* thallium fluoride (100) grown on cubic lanthanum aluminate (110): r²SCAN+rVV10 with HSE06 band edges valence band offset (TlF relative to LaAlO3) 1.27 eV, conduction band offset (TlF relative to LaAlO3) -0.107 eV
* R-3m AgScO2(0001) on Pnnm RuAs2(001), fit 2: r²SCAN+rVV10 with HSE06 band edges valence band offset (AgScO2 relative to RuAs2) -0.529 eV, conduction band offset (AgScO2 relative to RuAs2) 2.00 eV
* tin selenide (010) [Cmcm] grown on magnesium tetraboride (001): r²SCAN+rVV10 with HSE06 band edges valence band offset (SnSe relative to MgB4) -0.30 eV, conduction band offset (SnSe relative to MgB4) -0.49 eV
* sodium pentasulfide (011) grown on ferroelectric orthorhombic hafnium oxide (110): r²SCAN+rVV10 with HSE06 band edges valence band offset (Na2S5 relative to HfO2) 2.09 eV, conduction band offset (Na2S5 relative to HfO2) -1.17 eV
* beryllium telluride (110) grown on molybdenum diselenide (0001): r²SCAN+rVV10 with HSE06 band edges valence band offset (BeTe relative to MoSe2) -0.165 eV, conduction band offset (BeTe relative to MoSe2) 0.817 eV
* AgLaOS(102) grown on silver oxide (110): r²SCAN+rVV10 with HSE06 band edges valence band offset (AgLaOS relative to Ag2O) 0.01 eV, conduction band offset (AgLaOS relative to Ag2O) 1.37 eV
* yttrium fluoride (010) grown on magnesium fluoride (110): r²SCAN+rVV10 with HSE06 band edges valence band offset (YF3 relative to MgF2) -0.157 eV, conduction band offset (YF3 relative to MgF2) 0.526 eV
* F-43m InAs(110) on P-4m2 AlInAs2(100) [zincblende (110)], fit 3: r²SCAN+rVV10 with HSE06 band edges (remark: this method missed its lab check) valence band offset (InAs relative to AlInAs2) 0.21 eV, conduction band offset (InAs relative to AlInAs2) -0.89 eV
* P63/mmc WSe2(0001) on P3121 AlPO4(0001): r²SCAN+rVV10 with HSE06 band edges valence band offset (WSe2 relative to AlPO4) 3.48 eV, conduction band offset (WSe2 relative to AlPO4) -2.95 eV
* BaZrN2(001) grown on titanium dioxide (100) [P42/mnm]: r²SCAN+rVV10 with HSE06 band edges valence band offset (BaZrN2 relative to TiO2) 2.70 eV, conduction band offset (BaZrN2 relative to TiO2) 1.31 eV
* cubic cadmium sulfide (100) grown on monoclinic alumina(100): r²SCAN+rVV10 with HSE06 band edges valence band offset (CdS relative to Al2O3) 2.20 eV, conduction band offset (CdS relative to Al2O3) -2.33 eV
* silver cobalt oxide (10-10) grown on ruthenium diarsenide (010), fit 2: r²SCAN+rVV10 with HSE06 band edges valence band offset (AgCoO2 relative to RuAs2) -1.12 eV, conduction band offset (AgCoO2 relative to RuAs2) 0.673 eV
* bismuth metasilicate (110) grown on copper gallium diselenide (110): r²SCAN+rVV10 with HSE06 band edges valence band offset (Bi2SiO5 relative to CuGaSe2) -2.84 eV, conduction band offset (Bi2SiO5 relative to CuGaSe2) -0.471 eV
* strontium titanate (110) grown on zinc selenide (110): r²SCAN+rVV10 with HSE06 band edges valence band offset (SrTiO3 relative to ZnSe) -2.52 eV, conduction band offset (SrTiO3 relative to ZnSe) -1.53 eV
* copper indium sulfide (110) grown on germanium(110): HSE06 (remark: not checked against measurements) valence band offset (CuInS2 relative to Ge) -1.00 eV, conduction band offset (CuInS2 relative to Ge) -0.52 eV
* Bi12GeO20(110) grown on AlInAs2(112) [zincblende (110)]: r²SCAN+rVV10 with HSE06 band edges valence band offset (Bi12GeO20 relative to AlInAs2) -2.17 eV
* barium telluride (100) grown on calcium oxide (100): r²SCAN+rVV10 with HSE06 band edges valence band offset (BaTe relative to CaO) 1.65 eV, conduction band offset (BaTe relative to CaO) -1.62 eV
* aluminum arsenide (110) grown on orthorhombic cesium lead bromide (010): r²SCAN+rVV10 with HSE06 band edges valence band offset (AlAs relative to CsPbBr3) 0.455 eV, conduction band offset (AlAs relative to CsPbBr3) 0.767 eV
* calcium oxide (100) grown on strontium hydride (100): r²SCAN+rVV10 with HSE06 band edges valence band offset (CaO relative to SrH2) -0.325 eV, conduction band offset (CaO relative to SrH2) 0.776 eV
* P42/mnm CoF2(100) on I41/a HfGeO4(001): r²SCAN+rVV10 with HSE06 band edges valence band offset (CoF2 relative to HfGeO4) 1.56 eV, conduction band offset (CoF2 relative to HfGeO4) 0.29 eV
* gold(III) oxide (010) grown on strontium metaniobate (010): r²SCAN+rVV10 with HSE06 band edges valence band offset (Au2O3 relative to SrNb2O6) 0.753 eV, conduction band offset (Au2O3 relative to SrNb2O6) -1.26 eV
* BaMg2Sb2(0001) grown on hexagonal molybdenum ditelluride (0001): r²SCAN+rVV10 with HSE06 band edges valence band offset (BaMg2Sb2 relative to MoTe2) 1.03 eV, conduction band offset (BaMg2Sb2 relative to MoTe2) 0.988 eV
* strontium yttrium oxide (100) grown on Li2CeN2(0001): r²SCAN+rVV10 with HSE06 band edges valence band offset (SrY2O4 relative to Li2CeN2) -2.38 eV, conduction band offset (SrY2O4 relative to Li2CeN2) 0.239 eV
* F-43m ZnS(110) on I-42d ZnSiAs2(110): r²SCAN+rVV10 (remark: not checked against measurements) valence band offset (ZnS relative to ZnSiAs2) -1.33 eV, conduction band offset (ZnS relative to ZnSiAs2) 0.05 eV